We ran HSE06 on tetragonal Zr$_2$N$_2$O (I4/mmm, no. 139) (+2% equibiaxial strain in (100)) and found that its theoretical energy band gap is 2.88 eV.
We ran r2SCAN on D03 Fe$_3$Ga (Fm$\bar{3}$m, no. 225) and found that its theoretical energy band gap is 0.00 eV.
When α-MnMoO4-type CrVO$_4$ (600 K) is calculated with r²SCAN+U, the a-axis lattice thermal conductivity of a single 100 nm grain is 3.5 W/(m·K), the lattice thermal conductivity along the b axis within a single 100 nm grain is 3.2 W/(m·K) and the κ$_L$ along c in a single 100 nm grain is 3.7 W/(m·K).
We ran r2SCAN on orthorhombic PrSn$_2$ (Cmmm, no. 65) and found that its Sn–Sn nearest-neighbor distance is 2.99 angstrom and its minimum praseodymium–tin bond distance d$_{min}$ is 3.28 angstrom.